DFT results

Q: What does r2SCAN0 give for Ca$_{23}$Hf$_{4}$GeO$_{32}$ [Cm]?
A: The density is 4.27 g/cm³ and the energy above competing phases is 52 meV/atom.

Q: What does DFT (r2SCAN) give for Y$_{3}$Co$_{4}$ [C2/m]?
A: The density is 6.06 g/cm³, the energy above competing phases is 138 meV/atom, the cohesive energy is 4.45 eV/atom and the states at Fermi level is 0.76 per eV per atom.